First-principles data

1. calcium cobalt ruthenium germanide CaCoRuGe2 [No. 119]: DFT-PBEsol atomic volume 16.8 Å³ per atom
2. potassium silver strontium chloride K2AgSrCl5 [No. 36]: DFT-HSE06 computed smallest direct gap 4.55 eV, computed E_gap with SO coupling 4.49 eV
3. barium molybdenum fluoride BaMoF6 [No. 2]: r2SCAN+U C24 0.6 GPa, C25 6.0 GPa, C26 -0.1 GPa, C34 5.1 GPa, C35 2.0 GPa, C36 6.3 GPa
4. zirconium vanadium carbide Zr3VC4 [No. 65]: PET-OMAD-S (machine-learned potential) atomic volume 11.7 Å³ per atom
5. lithium sodium carbonate(011) surface [No. 1], Li-terminated, with Li and O beneath, from the bulk band edges: DFT-HSE06 surface IP 6.28 eV
6. Y3CO2 [No. 71]: DFT-r2SCAN C44 88.8 GPa, C55 111 GPa, C66 106 GPa
7. In0.625Ga0.375P/AlAs0.6875P0.3125 on GaAs(001): HSE06 + SOC conduction band discontinuity ΔE_c (positive if higher in AlAs0.6875P0.3125) -0.031 eV, valence band discontinuity ΔE_v (positive if higher in In0.625Ga0.375P) 0.216 eV, computed E_g(In0.625Ga0.375P) 1.745 eV, computed E_g(AlAs0.6875P0.3125) 1.930 eV
8. vanadium(III) fluoride [No. 88]: r2SCAN+U electron occupation of the 3d subshell per vanadium atom 2.9, occupied V 3d band centre relative to the VBM -2.64 eV, electron occupation of the 2p subshell per fluorine atom 5.6, occupied F 2p band centre relative to the VBM -5.16 eV
9. barium scandium oxide Ba2Sc2O5 [No. 55]: DFT-r2SCAN computed E_g 3.14 eV
10. indium gallium phosphide In2Ga3P5 [No. 44], (100) in-plane biaxial strain of -0.8%: r2SCAN+D4 atomic volume 21.8 Å³ per atom
11. Ge4SeS3 [No. 2], substitutional As impurity at the Ge site, crystallographic site 2i, (x, y, z) = (0.11, 0.25, 0.12): r2SCAN+rVV10 with HSE06 band edges zero-phonon line energy E_ZPL for capture of an electron by the defect with charge 0 0.82 eV, Franck-Condon shift d_FC for capture of an electron by a center of charge 0 0.72 eV, mean phonon energy ħω for electron capture at q = 0 12 meV, HR factor S, lower limit (e⁻ capture, charge state 0) 61.3, classical CC-diagram barrier to nonradiative electron trapping by a defect of charge 0 0.00 eV
12. rubidium hexaboride [No. 221]: DFT-r2SCAN atomic volume 11.1 Å³ per atom
13. TiTaC2 [P4/mmm]: DFT-r2SCAN imaginary part of the dielectric constant due to interband transitions at 0.5 eV 13, imaginary part of the dielectric constant due to interband transitions at 0.75 eV 8.4, imaginary part of the dielectric constant due to interband transitions at 1 eV 6.6, imaginary part of the dielectric constant due to interband transitions at 1.25 eV 7.0, imaginary part of the dielectric constant due to interband transitions at 1.5 eV 7.1, imaginary part of the dielectric constant due to interband transitions at 2 eV 7.3
14. Gd3NSe3 [No. 62], Gd-155 Moessbauer spectrometry: DFT-r2SCAN mean isomer shift δ with respect to a source in SmPd3 0.51 mm/s
15. KHgI3 [Pna21]: r2SCAN+rVV10 shifted to the HSE06 gap refractive index for 589 nm light polarised parallel to the a-axis 2.15, index of refraction for b-polarized light (589 nm) 2.29, refractive index for 589 nm light polarised parallel to the c-axis 2.23
16. PaOBr3 [C2/m]: r2SCAN+rVV10 shifted to the HSE06 gap long-wavelength index of refraction 2.07, high-frequency relative permittivity 4.28, RI at 589 nm 2.17, long-wavelength birefringence 0.245, birefringence Δn at 589 nm 0.287, reciprocal dispersive power 13
17. intermetallic CaScPd2Al4 [No. 38]: DFT-r2SCAN formation energy -0.73 eV/atom
18. C6H4ClIO [No. 14]: r2SCAN+rVV10 electron occupation of the 5p subshell per iodine atom 4.9, occupied I 5p band centre relative to the VBM -1.69 eV, electron occupation of the 3p subshell per chlorine atom 5.0, occupied Cl 3p band centre relative to the VBM -3.31 eV
19. tantalum nickel sulfide Ta2Ni3S8 [No. 55], missing Ta atom: r2SCAN with HSE06 band edges (remark: further charges may be stable) unpaired-spin count for q = +1 0.00, unpaired-spin count for q = 0 3, unpaired-spin count for q = -1 2
20. nickel niobium oxide Ni4Nb2O9 [No. 60]: r2SCAN+U C11 259 GPa, C12 126 GPa, C13 128 GPa, C22 298 GPa, C23 133 GPa, C33 296 GPa
21. intermetallic Nb4Ir3Pt [No. 10], 2.5 GPa: SG4 DOS within ~0.2 eV of E_F 0.786 states/eV per atom
22. NbSi2C3 [Imm2]: DFT-HSE06 computed E_g 0.00 eV
23. magnesium iridium silicide Mg2Ir2Si [No. 127]: DFT-PBEsol DOS within ~0.4 eV of E_F 0.422 states/eV per atom
24. Cd4SSe2Te [No. 115]: DFT (LDA) lowest ω_opt(Γ) (< 0 if imaginary) 29.98 cm⁻¹
25. PbCu3TeO7 [No. 62]: DFT-r2SCAN computed E_g 0.68 eV
26. Ga4AlAs3N2 [No. 5], 12 GPa: DFT-HSE06 lowest ω_opt(Γ) (< 0 if imaginary) 107.4 cm⁻¹
27. Ga4SiO8 [No. 12], substitutional P impurity at the Si site: r2SCAN with HSE06 band edges unpaired-spin count for q = +1 0.00, unpaired-spin count for q = 0 1, unpaired-spin count for q = -1 0.00
28. Pd on N-terminated diamond(001): DFT-r2SCAN interfacial energy 4.32 J/m^2
29. intermetallic Ho7Rh3 [No. 186]: DFT-r2SCAN (remark: metallic, and in good metals electrons carry most of the heat) Pugh's ductility index (B/G) 2.89, speed of sound (longitudinal) 3.11 km/s, transverse sound velocity 1.51 km/s, Debye-averaged speed of sound 1.70 km/s, Debye temp. 173 K, κ_L,min 0.40 W/m·K
30. MgAgCu [P4/nmm]: WC DOS within ~0.2 eV of E_F 0.312 states/eV per atom
31. Cu3NbSeS3 [No. 160], CB electrons: r2SCAN + SOC thermoelectric power at 900 K and a carrier density of 1e+18 cm⁻³ -750 μV K⁻¹, thermoelectric power at 900 K and a carrier density of 1e+19 cm⁻³ -552 μV K⁻¹, thermoelectric power at 900 K and a carrier density of 1e+20 cm⁻³ -354 μV K⁻¹, thermoelectric power at 900 K and a carrier density of 1e+21 cm⁻³ -162 μV K⁻¹
32. TiMo2GaC2 [P63/mmc]: DFT-r2SCAN volume-specific absorption cross-section σ_abs/V of a small sphere in H₂O (400–700 nm) 10 μm²/μm³, volume-specific absorption cross-section σ_abs/V of a small sphere in H₂O (700–1350 nm) 4.5 μm²/μm³